Calculated properties

- barium nickel tetrafluoride in Cmc2$_{1}$, #36: r2SCANh unit-cell volume 346.6 Å³, number of atoms in the cell 24, volume per atom 14.44 Å³
- cesium thorium zirconium nitride (CsTh$_{2}$Zr$_{3}$N$_{6}$) in P$\bar{3}$m1, #164: r2SCAN+rVV10 unit-cell volume (Z = 1) 184.3 Å³
- calcium cobalt silicide (CaCoSi) in P4/nmm, #129: DFT-r2SCAN unit-cell volume 109.1 Å³, number of atoms in the cell 6
- Co4NiIr5 in P2/m: DFT-r2SCAN unit-cell volume 127.9 Å³, number of formula units Z 1
- strontium calcium platinum oxide (SrCaPt$_{3}$O$_{8}$) in R3m, #160: SevenNet-0 (machine-learned potential) unit-cell volume (hexagonal axes, 39 atoms) 553.3 Å³, volume per atom 14.19 Å³
- cadmium tin oxide (CdSnO$_{2}$) in P4mm, #99: vdW-DF2 unit-cell volume 82.80 Å³, number of formula units Z 1
- lead vanadium oxide (Pb$_{5}$V$_{2}$O$_{10}$) in P1, #1: DFT-PBE unit-cell volume (17 atoms) 335.2 Å³
- CuAsCl in P$\bar{3}$m1, #164: r2SCAN+rVV10 unit-cell volume (Z = 2) 124.1 Å³